[r²SCAN] a-Ga0.9B0.1O1.5/GaN stack (remark: a learned potential made the glass): gate insulator density ρ_ins = 4.685 g/cc, electronic dielectric constant of the gate insulator = 3.257
[r²SCAN] Sc6PdGa3 (P21/m): shortest Sc–Pd bond length = 2.72 Å, shortest Sc–Ga bond length = 2.75 Å, distance between nearest scandium atoms = 2.98 Å
[r²SCAN] NbMnFeGa (F-43m): perceptual lightness L* = 77, a* coordinate in CIELAB color space = -2, CIELAB b* = -1, CIE 1976 a,b chroma = 2
[r2SCAN+rVV10] Pnma BiF3(101) on Fd-3m Ge(111): ideal work of separation (W_sep) = 0.839 J/m2, closest atomic contact across the interface = 1.90 Å, interface dipole = -0.303 eV
[DFT-LDA] Co3AlGa2 (P-3m1) (remark: doubtful: it includes the strain energy of another functional's geometry): ΔHf = -0.5 eV/atom
[r²SCAN] wurtzite-stannite Cu2ZnSnS4, S 2p, reference: 2H-TaS2, in space group 194: VBM-referenced binding energy (BE) = 162.24 eV, core-level shift = 1.43 eV, initial-state component of the XPS chemical shift = 1.02 eV, core-hole screening contribution to the binding energy shift = 0.40 eV
[r2SCAN+rVV10, at 300 K with vibrations] CdInAsS (P3m1): mean atomic volume at T = 300 K (r²SCAN, lattice vibrations included) = 26.83 Å3/atom
[r²SCAN] Be3Ti4N6 (R3m): r2SCAN logarithmically averaged phonon energy ħω_log = 34.5 meV, defect-free London length λL with the r2SCAN functional = 56 nm, clean-limit coherence length (r2SCAN) = 88 nm, r2SCAN superconducting gap anisotropy on the Fermi surface = 36 %, λ⟨ω²⟩ (r2SCAN) = 1020 meV²
[r2SCAN+rVV10 shifted to the HSE06 gap] C3H5BrCuN3S (P21/c): b-axis refractive index at 589 nm = 1.81, refractive index at 589 nm in a direction 9° from the a axis = 1.85, refractive index at 589 nm for light polarized nearly perpendicular to the ab plane = 2.08
[GGA-PBEsol] Cu2In3 (P-3m1): volume = 19 Å3/atom
[r2SCAN+U] NaCa5Cr4Si5O20(AsO4) (I-4c2): volume = 11 Å3/atom
[r2SCAN+U] YbU(BO3)2 (R-3): resistivity × MFP, worst axis = 85.6 ×10⁻¹⁶ Ω m², charge-current spin polarization Pj = 100 %